| formula | symmetry | case | functional | result | experiment |
|---|---|---|---|---|---|
| tetragonal Sn8Zn4Cd3CoSb16 | I-4 | - | r2SCAN+rVV10 | formation enthalpy 0.0 eV per atom | - |
| dwornikite (NiSO4·H2O) | - | - | r2SCAN+U | average spin moment per Ni atom including induced moments 2 Bohr magnetons | - |
| tetragonal IrTaLa | P4/nmm | - | r2SCAN | mean Bader basin volume V_Bader of La 24.8 Å³; mean Bader basin volume V_Bader of Ta 15.7 Å³; mean Bader basin volume V_Bader of Ir 30.7 Å³ | - |
| fergusonite TaGdO4 | C2/c | - | r2SCAN, Reuss's bound at 300 K | r2SCAN Reuss-averaged bulk modulus at 300 K 148.7 GPa | - |
| alpha-GaAgO2 | - | Sc incorporated on the Ga sublattice (ScGa), 1 in 7 | PBE0 | calculated largest Eg near the Fermi energy 2.976 eV; calculated HOMO-LUMO gap 2.976 eV | undoped GaAgO2 (α, delafossite, R-3m): band gap 2.38 eV |
| monoclinic WZnO4 | - | - | r2SCAN | D_calc 7.90 g/cm³; ΔE vs. competing phases -55 meV atom⁻¹; energy of cohesion 5.59 eV per atom | density 7.87 g/cm³ |
| hexagonal Tl3Ho5 | P63/mcm | - | r2SCAN | D_calc 10.5 g/cm³ | - |
| CaAuIn4 | Cmcm | - | r2SCAN | Fermi-level density of states 0.25 per eV per atom | - |
| BaAuSb | P-6m2 | - | r2SCAN+rVV10 | principal EFG component Vzz at the Ba site -3.82 ×10²¹ V/m²; EFG asymmetry parameter η at the Ba site 0.00; magnitude of the Ba quadrupole coupling constant 21.8 MHz; highest pure quadrupole resonance frequency of barium 10.9 MHz; principal EFG component Vzz at the Sb site -24.8 ×10²¹ V/m²; EFG asymmetry parameter η at the Sb site 0.00 | - |
| Bi2GeS4 | Pnma | - | r2SCAN+rVV10 shifted to the HSE06 gap | calculated absorption onset energy minus bandgap 0.21 eV; direct-transition absorption onset at α = 10 × 10⁴ cm⁻¹ 2.20 eV; α_dir(589 nm) 6.0 per μm; ideal solar conversion efficiency of a 0.5 micron thick PV cell without phonon-assisted absorption 25.4 % | - |
| triclinic Pu2CsO6 | P-1 | - | r2SCAN+U | abs(m_spin) on O (SOC) 0.11 Bohr magnetons; total spin magnetic moment with spin-orbit coupling 4.76 μB per formula unit | - |
| tetragonal Au4Ag2Sb | I4/mmm | - | r2SCAN | Ag 4d PDOS per atom integrated over occupied states 9.9; centre of gravity of the occupied Ag 4d states with respect to the Fermi energy -4.65 eV; Au 5d PDOS per atom integrated over occupied states 9.8; centre of gravity of the occupied Au 5d states with respect to the Fermi energy -4.32 eV; Sb 5s PDOS per atom integrated over occupied states 1.9; centre of gravity of the occupied Sb 5s states with respect to the Fermi energy -9.21 eV | - |
| orthorhombic Pt3BaGeSb | Cmcm | - | r2SCAN | Ba 5p PDOS per atom integrated over occupied states 6.0; centre of gravity of the occupied Ba 5p states with respect to the Fermi energy -13.98 eV; Pt 5d PDOS per atom integrated over occupied states 9.2; centre of gravity of the occupied Pt 5d states with respect to the Fermi energy -3.26 eV; Ge 4s PDOS per atom integrated over occupied states 1.5; centre of gravity of the occupied Ge 4s states with respect to the Fermi energy -9.63 eV | - |
| rhombohedral InNaSe2 | R-3m | - | r2SCAN | average LO phonon energy 26 meV | - |
| tetragonal Zn3Ir4Ti | I4/mmm | - | r2SCAN | Ti 3d projected DOS at the Fermi level (states/eV per Ti atom) 0.32; Ir 5d projected DOS at the Fermi level (states/eV per Ir atom) 0.39; Zn 3d projected DOS at the Fermi level (states/eV per Zn atom) 0.024 | - |
| hexagonal AlNiHo | P-62m | - | r2SCAN | imaginary part of the interband dielectric function at 3 eV 13; imaginary part of the interband dielectric function at 5 eV 7.2 | - |